Formula; Space group; Functional; Remark; Result
AlO5VZn; Pnnm; DFT-r2SCAN; -; net moment 0.00 μB per formula unit
NaSmTe2; R-3m; DFT-HSE06; other calculations of this phase find no net moment; net magnetic moment 5.0 μB/formula unit
HfO7Si2V; C2; DFT-HSE06; other calculations of this phase find no net moment; total magnetic moment 3.00 μB/formula unit
Sr4Nb2O9; P63/m; DFT-r2SCAN; -; total magnetic moment 0.00 μB/formula unit